{"compound": "LaAg3Au", "space_group": "P21/m", "method": "r²SCAN", "net magnetic moment [μB/atom]": 0.00}
{"compound": "SrZn2Al5", "space_group": "Immm", "method": "r²SCAN", "remark": "metallic, and in good metals electrons carry most of the heat", "bulk over shear modulus": 1.69, "longitudinal sound speed [km/s]": 5.54, "transverse sound speed [km/s]": 3.19, "mean sound speed [km/s]": 3.54, "Debye temperature [K]": 394, "minimum lattice thermal conductivity [W/(m K)]": 0.93}
{"compound": "β-Ga2O3", "system": "Cl dopant on an O site next to a F dopant on an O site (Cl_O–F_O)", "method": "HSE06", "remark": "the host may rearrange around Cl_O–F_O(0); at or just beyond a band edge in HSE06", "transition level above valence band (+2/0) [eV]": 4.30, "transition level below conduction band (+2/0) [eV]": -0.12}
{"compound": "Zr4Pd2N", "space_group": "Fd-3m", "method": "r²SCAN", "volume [Å³/atom]": 17.4}
{"compound": "orthorhombic ordered NbAs0.125P0.875", "space_group": "Amm2", "system": "Pb dopant on a P site (Pb_P) (site 4 of 5), 1/14 substitution", "method": "r²SCAN", "density of states within about 0.4 eV of the Fermi level [states/eV per atom]": 0.361}
{"compound": "hexagonal InTe (indium telluride)", "space_group": "P-6m2", "system": "calculated at 300 K", "method": "r2SCAN+rVV10", "lattice thermal conductivity within one 100 nm grain (a) [W/(m K)]": 3.8, "lattice thermal conductivity within one 100 nm grain (b) [W/(m K)]": 3.8, "lattice thermal conductivity within one 100 nm grain (c) [W/(m K)]": 0.60}
{"compound": "rhombohedral Ca2PI", "space_group": "R-3m", "method": "r²SCAN", "density [g/cm³]": 3.33, "energy above competing phases [meV/atom]": -61, "cohesive energy [eV/atom]": 3.85}
{"compound": "LiH2AsO4", "space_group": "Pna21", "system": "(100) surface, ending in H (out of LiH2) over O, O, As, 2 O, LiH2, LiH (out of LiH2) and O, from the bulk band edges", "method": "r²SCAN", "surface electron affinity [eV]": 2.88}
{"compound": "Hf2TiP2", "space_group": "P4/mbm", "method": "r²SCAN", "colour CIELAB (L*)": 74, "colour CIELAB (a*)": 1, "colour CIELAB (b*)": 2, "colour CIELAB (C*)": 2}
{"compound": "rhombohedral Ga2AlBAs4 (11-20) surface", "space_group": "R3m", "system": "3.9 Å thick film", "method": "PBEsol", "surface electron affinity [eV]": 3.89}
{"compound": "rhombohedral AuAgF6 (gold silver fluoride)", "space_group": "R-3", "method": "HSE06", "lowest optical phonon at the zone centre (negative if imaginary) [cm⁻¹]": 40.80}
{"compound": "tetragonal RbNa2TaO4 (rubidium sodium tantalum oxide)", "space_group": "I-42m", "method": "r²SCAN", "field gradient Vzz (O) [×10²¹ V/m²]": -0.61, "field gradient's asymmetry (O)": 0.18, "quadrupole coupling size (O) [MHz]": 0.379, "highest NQR line (O) [MHz]": 0.113}
{"compound": "GeV4S8", "space_group": "F-43m", "method": "r2SCAN+U and PBEsol+U", "remark": "signs depend on the cell's orientation", "piezoelectric strain coefficient (d34) [pC/N]": 0.9, "piezoelectric strain coefficient (d36) [pC/N]": -3.2}
{"compound": "triclinic In2Ga3Sn2 intermetallic", "space_group": "P-1", "method": "r²SCAN", "mean Bader basin volume (In) [Å³]": 25.5, "mean Bader basin volume (Ga) [Å³]": 20.8, "mean Bader basin volume (Sn) [Å³]": 28.7}
{"compound": "orthorhombic V6W5Ge (vanadium tungsten germanide)", "space_group": "Immm", "method": "r²SCAN", "volume [Å³/atom]": 14.3}
{"compound": "tetragonal Nb4FeSi (niobium iron silicide)", "space_group": "P4/mcc", "system": "(100) surface plane, top layer a half layer of Si, then Nb", "method": "r²SCAN", "tensile surface stress averaged over directions [N/m]": 1.1}